Simulation summary

Crystal	Symmetry	Functional	Valence-band separation Ev1 − Ev2 [eV]
Ca3DySb3	No. 9	r2SCAN+rVV10	0.00
CsLi2P	R-3m	r2SCAN+rVV10	0.00
Lu2Br3	No. 12	r2SCAN+rVV10	0.27
Li3Ba2TaN4	No. 15	r2SCAN	0.00
BaLaCuTe3	Pnma	r2SCAN+rVV10	0.00
ordered W0.75Mo0.25Te0.5Se1.5	No. 187	r2SCAN+rVV10	1.11
C6H7BrO3	No. 19	r2SCAN+rVV10	0.00
Ba5Sb4	No. 64	r2SCAN+rVV10	0.41
MgAl2O4	No. 8	r2SCAN	0.01
delafossite LaCuO2	R-3m	r2SCAN	0.00
RbBiPo2	R-3m	r2SCAN+rVV10	0.00
C7H6K3N3O4PbS3	No. 11	r2SCAN+rVV10	0.00
K2TlVO4	No. 59	r2SCAN	0.00
Ba3TiMoO8	No. 160	r2SCAN	0.00
KAsO3	No. 19	r2SCAN	0.00
C5H4OS3	P21/c	r2SCAN+rVV10	0.00
C14H18N2O3S	No. 2	r2SCAN+rVV10	0.01
NaSrTaS4	P21/m	r2SCAN+rVV10	0.15
Li3DySe3	No. 148	r2SCAN	0.08
LiTl2Rh3F12	No. 166	r2SCAN	0.07
C14H19N3O3	P-1	r2SCAN+rVV10	0.10
C13H16O	No. 9	r2SCAN+rVV10	0.00
RbAs2F7	No. 1	r2SCAN	0.54
LiYW2O8	P2/c	r2SCAN	0.00